DFT results

| Crystal | Symmetry | Method | Result |
|---|---|---|---|
| NiFe2TiO6 | R3 | r²SCAN | unit cell volume (hexagonal axes, Z = 3) 300.6 Å³ |
| ZrGe3O8 | Pmmm | rigid-ion Morse (force field) | unit cell volume 123.6 Å³; number of formula units Z 1 |
| Ga$_{2}$Sc$_{2}$Y$_{2}$O | I4/mmm | r²SCAN | conventional cell volume 284.1 Å³; number of formula units Z 2 |
| HgZn4Te5 | P3m1 | r2SCAN+rVV10 | unit cell volume 587.6 Å³; number of formula units Z 2 |
| HfZrSr$_{2}$O$_{6}$ | Amm2 | GGA-PBEsol | conventional cell volume 279.4 Å³; number of formula units Z 2 |
| SnCoBa | P4/nmm | r2SCAN+rVV10 | cell volume 168.1 Å³; number of formula units Z 2 |
| SrHN | I4mm | PET-OMAD-S (machine-learned potential) | unit-cell volume (6 atoms) 83.70 Å³ |
| Nb$_{2}$O$_{5}$ (niobia) | Pbam | MACE-MPA-0 (machine-learned potential) | unit-cell volume 248.1 Å³; number of formula units Z 2; volume per atom 17.72 Å³ |
| HgMgSi$_{2}$Sb$_{4}$ | I$\bar{4}$ | GGA-PBEsol | unit cell volume 476.8 Å³; number of formula units Z 2 |
| ordered Mg$_{0.5}$Hg$_{0.5}$Te | Pmn2$_{1}$ | SevenNet-0 (machine-learned potential) | cell volume (8 atoms) 285.7 Å³ |
| Sc5Co4Ga | P4/mmm | PET-OMat-S (machine-learned potential) | unit-cell volume 160.2 Å³; number of formula units Z 1 |
| AuPdLaCa | F$\bar{4}$3m | revTPSS | volume of the unit cell (Z = 4) 379.7 Å³ |
| Fe4PtNi | P6/mmm | GGA-PBEsol | cell volume V 68.57 Å³; number of atoms in the cell 6; volume per atom 11.43 Å³ |
| Li3Ni2SbO6 | C2/m | r2SCAN+U | cell volume V 224.6 Å³; number of atoms in the cell 24; volume per atom 9.360 Å³ |
| MnNi2Si | Fm-3m | r²SCAN | volume of the conventional unit cell 181.6 Å³; number of atoms in the cell 16 |
| Ga$_{2}$PbH$_{2}$ | P$\bar{3}$m1 | r²SCAN | unit cell volume (Z = 1) 78.74 Å³; volume per atom 15.75 Å³ |
| Sr$_{3}$Al$_{2}$O$_{6}$ (tristrontium aluminate) | I4/mmm | GGA-PBEsol | unit cell volume 280.6 Å³; number of atoms in the cell 22; volume per atom 12.75 Å³ |
| Ag2Hg4Ni3F30 | P-1 | r2SCAN+rVV10 | cell volume V 493.0 Å³; number of atoms in the cell 39 |
| ZnMnK$_{4}$Te$_{4}$ | I222 | PET-OMat-S (machine-learned potential) | volume of the conventional unit cell (20 atoms) 742.3 Å³ |
| FeYSi | P4/nmm | GGA-PBEsol | cell volume V (6 atoms) 102.8 Å³ |
| chalcopyrite copper indium disulfide | - | PBE+D3 | volume of the conventional unit cell 340.8 Å³; number of formula units Z 4; volume per atom 21.30 Å³ |
| C$_{24}$H$_{12}$Cl$_{4}$N$_{4}$O$_{2}$S$_{8}$ | P$\bar{1}$ | rVV10 | unit cell volume (Z = 1) 686.4 Å³ |
| BiGaO$_{4}$ | Cmmm | MACE-MPA-0 (machine-learned potential) | conventional cell volume 149.2 Å³; number of formula units Z 2 |
| BiLa$_{3}$Sc$_{4}$O$_{12}$ | P1 | MACE-MPA-0 (machine-learned potential) | unit cell volume 276.2 Å³; number of atoms in the cell 20 |